compound & space group & case & theory & remark & result \\
\hline
scandium nickel phosphide (Sc₂Ni₁₂P₇) & P6̄, hexagonal & neutral phosphorus vacancy (VP) (3-fold site), pure-element reservoirs, 42-atom supercell & r2SCAN+rVV10 & - & defect formation energy 1.96 eV \\
beta-gallia & C2/m, monoclinic & indium–gallium complex (In_Ga–Gaᵢ) & PBE0 & - & binding energy of the complex (positive if bound) for (In_Ga-Gaᵢ)[3+] from In_Ga[0] + Gaᵢ[3+] 0.17 eV; binding energy of the complex (positive if bound) for (In_Ga-Gaᵢ)[+] from In_Ga[0] + Gaᵢ[+] 0.23 eV \\
Sr₂K₂TeO₆ & C2/m, monoclinic & - & DFT-r2SCAN & - & E_above_hull 43 meV/atom; cohesive energy 4.35 eV/atom; calculated density 3.95 g/cm^3; E_form (SOC) -2.111 eV/atom \\
chalcopyrite magnesium germanium diphosphide & - & oxygen substitutional on phosphorus (OP) & r2SCAN with HSE06 band edges & - & zero-phonon line (ZPL) for hole capture at q = -1 1.24 eV; E_rel (h⁺ capture at q = -1) 0.45 eV; mean phonon energy ħω for hole capture at q = -1 29 meV; lower limit of the Huang-Rhys parameter for hole capture at q = -1 15.8; ΔEb (classical, nonradiative hole capture, q = -1) 0.34 eV; PL peak position for radiative hole capture by the -1 charge state 0.79 eV \\
LiMg3Rh2 & P-3m1 & - & DFT-r2SCAN & - & density of states at the Fermi level 0.32 per eV per atom \\
tantalum ruthenium antimonide (TaRuSb) & F4̄3m, cubic & at a temperature of 600 K & DFT-r2SCAN & - & median free path ℓ of the phonons that carry heat 26 nm; median group velocity of heat-carrying phonons 2.5 km s⁻¹; thermal-conductivity-weighted median phonon lifetime 9.5 ps \\
AgRuTeO6 & P-31c & at 600 K & DFT-r2SCAN & - & a-axis lattice thermal conductivity 3.8 W m⁻¹ K⁻¹; κL,b 3.8 W m⁻¹ K⁻¹; lattice thermal conductivity along [001] 0.91 W m⁻¹ K⁻¹ \\
La6Sb2AsTe3 & P-1 & K substituting for La (next to 2 As, 1 Sb and 3 Te), 1 in 18 & SOGGA11 & - & density of states within about 0.4 eV of the Fermi energy 0.394 states/eV per atom \\
gadolinium ditelluride (GdTe₂) & P4/nmm, tetragonal & (100) slab, 6.6 Å thick & DFT-HSE06 & - & DOS spin polarization near EF -9.80 %; maximum site-projected spin moment 7.117 Bohr magnetons \\
HfZrRh2 & Amm2 & - & DFT-r2SCAN & - & dNN(Zr–Rh) 2.65 Å; dNN(Hf–Rh) 2.68 Å \\
strontium zinc aluminum silicide (SrZn₂AlSi) & I4mm, tetragonal & (100) slab, 8.5 Å thick & DFT-r2SCAN & - & work function φ 3.54 eV \\
ScRhZn2 & I4/mmm & - & DFT-r2SCAN & - & PDOS(EF) of scandium 3d orbitals per eV per atom of Sc 0.36; PDOS(EF) of rhodium 4d orbitals per eV per atom of Rh 0.29; PDOS(EF) of zinc 3d orbitals per eV per atom of Zn 0.005 \\
copper cadmium gallium sulfide (CuCdGaS₃) & Cm, monoclinic & - & DFT-r2SCAN & without LO-TO splitting & highest Γ-point phonon frequency 372 cm-1 \\
MgB₂C₂ & Pnnm, orthorhombic & - & DFT-r2SCAN & - & mean energy of the longitudinal polar phonons 77 meV \\
C₁₃H₉Cl₂N₅O₂S & P1̄, triclinic & - & r2SCAN+rVV10 & - & Vzz at the S nucleus 4.15 ×10²¹ V/m²; EFG asymmetry (S) 0.43; S NQCC (absolute value) 6.97 MHz; highest S NQR frequency 3.59 MHz \\
KNa3N4Cl2 & Cm & - & DFT (LDA) & - & density of states within about 0.4 eV of the Fermi energy 0.397 states/eV per atom; K₂N₂Cl–Na₂N₂Cl mixing energy (C2/m endmembers as reference) 11.05 meV/atom \\